DFT results

Compound, Method, Remark, Electron barrier height [eV], Hole barrier height [eV]
Cr3Si/In2AsP(110) metal-semiconductor junction, r²SCAN with HSE06 band edges, this method failed a lab check: a barrier's change between two contacts on one III–V crystal; this method failed a lab check: a barrier's change between two nitrides or other such compounds on Si or Ge, -0.360, 1.11
ZrN(100)/1L-WSi2N4, r²SCAN+rVV10 with HSE06 band edges, "this method failed a lab check: a barrier's change between two contacts, against spectra", 0.00792, 2.69